Simulation summary

| Compound | Space group | Functional | Remark | Result |
|---|---|---|---|---|
| Ti$_6$Ga$_2$N | #123 | r2SCAN | - | conventional cell volume (9 atoms) 133.6 Å³ |
| CePdGa$_6$ | #123 | PBE | - | volume of the conventional unit cell (Z = 1) 153.4 Å³ |
| Sc$_2$AlN$_3$ | #146 | PET-OMat-S (machine-learned potential) | - | unit cell volume (hexagonal axes) 454.4 Å³; number of atoms in the cell 36 |
| Pt$_3$Ge | #140 | r2SCAN | - | unit cell volume 244.3 Å³; number of formula units Z 4 |
| rock-salt yttrium antimonide | #225 | rev-vdW-DF2 | - | volume of the unit cell 233.2 Å³; number of formula units Z 4 |
| hcp copper | - | PBEsol | - | unit-cell volume 22.90 Å³; number of atoms in the cell 2 |
| Sr2InNbO6 | Fm-3m | optB88-vdW | - | unit cell volume (40 atoms) 561.4 Å³ |
| Cu$_5$P | #12 | r2SCAN | - | cell volume V 140.0 Å³; number of atoms in the cell 12; volume per atom 11.67 Å³ |
| FeC2 | Pmmn | PBEsol | - | conventional cell volume (6 atoms) 43.89 Å³; volume per atom 7.315 Å³ |
| Na$_3$CdF$_6$ | #146 | r2SCAN | - | cell volume V (hexagonal axes, 30 atoms) 419.5 Å³; volume per atom 13.98 Å³ |
| Ca3Ni4V(SO4)8 | C2/m | r²SCAN+U | - | unit cell volume 1140 Å³; number of formula units Z 2 |
| MgHgCd$_2$S$_4$ | #121 | HSE06 | - | unit-cell volume 397.4 Å³; number of atoms in the cell 16 |
| TiOCl2 | Imm2 | r²SCAN+D4 | - | cell volume V (Z = 2) 157.4 Å³; volume per atom 19.68 Å³ |
| Rb$_3$OsS$_4$ | #139 | MACE-MPA-0 (machine-learned potential) | doubtful: it relaxed to a cell whose proportions differ from the given one's by over 8% | cell volume 523.3 Å³; number of atoms in the cell 16 |
| Sc$_5$AlN$_6$ | #164 | PBEsol | - | cell volume 128.1 Å³; number of formula units Z 1 |
| AlB$_2$As$_3$ | #119 | PET-OMat-S (machine-learned potential) | - | volume of the conventional unit cell (Z = 2) 203.0 Å³; volume per atom 16.92 Å³ |